r2SCAN+U predicts that Ca2CoTiO6 (P21/c) has a conventional cell volume of 211.0 Å³ and a number of atoms in the cell of 20. WC gives gamma-Ge3N4 (Fd-3m) a unit cell volume (Z = 8) of 572.3 Å³. r2SCAN predicts that YZn2AlGa (Pma2) has a conventional cell volume of 361.3 Å³, a number of formula units Z of 4 and a volume per atom of 18.07 Å³. PBEsol predicts that Mo6RuCu (Pm-3) has a cell volume (Z = 1) of 117.4 Å³ and a volume per atom of 14.68 Å³.